Computed values

According to DFT-r2SCAN, chalcopyrite zinc silicon arsenide has a total spin moment per formula unit of 0.00 μB. According to DFT-PBEsol, V4Fe5Al (space group P4/mmm) (remark: other calculations of this phase find no net moment) has a M_tot of 2.39 μB per formula unit. At the DFT-r2SCAN level, spinel CdCr2Se4 (space group Fd-3m) shows a net magnetic moment of 6.00 μB/formula unit. According to DFT-r2SCAN, NdMo6Sb2Te6 (space group R-3) (remark: 4f moments left out) has a total spin moment of 0.00 μB per formula unit. At the DFT-r2SCAN level, V5Ag (space group P4/nmm) shows a total spin moment of 0.00 μB/formula unit. According to DFT-r2SCAN, Ta3AgSi (space group P4/mbm) has a net moment of 0.00 μB/formula unit. According to rev-vdW-DF2, ZrO(CN2) (space group Imm2) has a M_tot of 0.00 μB per formula unit. According to optB86b-vdW, Ni2AuCu (space group P4mm) (remark: another spin order may be lower) has a net magnetic moment of 0.81 μB per formula unit. At the DFT-r2SCAN level, MnIr4 (space group I4/m) shows a net magnetic moment of 0.00 μB/formula unit. At the DFT-r2SCAN level, Ba2FeWO6 (space group Fm-3m) shows a total spin moment of 4.0 μB/formula unit. At the DFT-r2SCAN level, Bi8SiF6 (space group P422) shows a magnetic moment of 0.00 μB per formula unit. According to DFT (LDA), cubic perovskite strontium ferrate(IV) has a net moment of 3.32 μB/formula unit. According to DFT-r2SCAN, La2PtAs2 (space group P6_3/mmc) has a M_tot per f.u. of 0.00 μB. According to DFT (LDA), PtNi4 (space group I4/m) has a magnetic moment of 2.84 μB per formula unit. According to rSCAN, CaMnN2 (space group P6_3/mmc) (remark: another spin order may be lower) has a total spin moment per formula unit of 3.0 μB. At the GAM level, L10 PdFe (space group P4/mmm) (remark: not the ground state) shows a magnetic moment of 0.00 μB per formula unit. At the DFT-PBE level, LiLaGe (space group P-62m) shows a net magnetic moment of 0.00 μB per formula unit. According to DFT-r2SCAN, TiNiGe (space group R-3m) has a M_tot per f.u. of 0.00 μB. According to DFT-HSE06, SrSeO4 (space group P21/c) has a total magnetic moment of 0.00 μB/formula unit. According to r2SCAN+rVV10, Mg3VS4 (space group P6_3/mmc) has a magnetic moment per formula unit of 0.00 μB. At the DFT-PBEsol level, Ru3Co3Ni2 (space group Pmm2) (remark: another spin order may be lower) shows a total spin moment per formula unit of 5.10 μB. According to DFT-HSE06, CaRuCoO6 (space group P-31m) (remark: doubtful: the cells may be in different spin or electronic states, so their differences needn't come from the stated change; another spin order may be lower) has a M_tot per f.u. of 2.00 μB. According to r2SCAN+U, FeSb2O6 (space group P4_2/mnm) (remark: the magnetic order is undecided) has a total spin moment of 0.00 μB per formula unit. According to DFT-r2SCAN, Cu2SnTeSe2 (space group Imm2) has a net magnetic moment of 0.00 μB per formula unit. According to DFT (LDA), Cs4Li3F7 (space group P321) has a M_tot per f.u. of 0.00 μB. According to r2SCAN+U, AgCoPaO4 (space group Imma) has a magnetic moment of 0.00 μB per formula unit. According to r2SCAN+rVV10, BiSnF5 (space group Pmn2_1) has a magnetic moment of 0.00 μB per formula unit. According to DFT-r2SCAN, LiAgCdGeS4 (space group I-4) has a net moment per formula unit of 0.00 μB. According to DFT-r2SCAN, stannous chloride (space group P2_1/c) has a total spin moment of 0.00 μB/formula unit. At the r2SCAN+rVV10 level, Sr3La2I12 (space group P6/m) shows a net magnetic moment of 0.00 μB per formula unit. At the DFT-PBE level, RbFe2Te3 (space group Cmcm) shows a magnetic moment per formula unit of 0.00 μB. At the revTPSS level, CePO4 (space group P21/c) shows a total magnetic moment of 1.00 μB per formula unit.